Calculated properties

orthorhombic ditin trioxide (Cmcm); DFT-LDA; cell volume V: 274.3 Å³; number of atoms in the cell: 20; volume per atom: 13.71 Å³
orthorhombic intermetallic Ta$_2$Cu (Fmmm); GGA-PBEsol; cell volume V (12 atoms): 187.5 Å³
monoclinic intermetallic Ni$_4$Co$_2$AuIn$_3$ (Pm); MACE-MPA-0 (machine-learned potential); cell volume V: 160.1 Å³; number of formula units Z: 1
GeC7 (P-43m); GGA-PBE; cell volume V (8 atoms): 57.94 Å³